According to optPBE-vdW, AgBi$_{3}$S$_{6}$ (space group No. 2) (uniaxial strain ε = +1.6% along [010]) (remark: without LO-TO splitting) has a highest zone-center phonon of 300 cm-1.
At the MACE-MPA-0 (machine-learned potential) level, AgCuPdS$_{4}$ (space group No. 74) (remark: without LO-TO splitting) shows a highest zone-center phonon of 326 cm-1.
According to r²SCAN, SnCdS2 (space group P3m1) (remark: without LO-TO splitting) has a highest zone-center phonon of 293 cm-1.
According to CHGNet 0.3.0 (machine-learned potential), AuNi$_{4}$ (space group No. 166) (at 6 GPa) (remark: without LO-TO splitting) has a highest zone-center phonon of 287 cm-1.
At the GGA-PBEsol level, PdY$_{4}$Zn (space group No. 123) (remark: without LO-TO splitting) shows a highest zone-center phonon of 157 cm-1.
According to PET-MAD-S 1.6 (machine-learned potential), stannite CuZn2InS4 (space group I-42m) (remark: without LO-TO splitting) has a highest zone-center phonon of 328 cm-1.
At the PET-OMat-S (machine-learned potential) level, Zr2TaCu3 (space group P4/mmm) (remark: without LO-TO splitting) shows a highest zone-center phonon of 168 cm-1.
At the r²SCAN level, Be$_{2}$Cd$_{2}$HgSe$_{5}$ (space group No. 160) (remark: without LO-TO splitting) shows a highest zone-center phonon of 552 cm-1.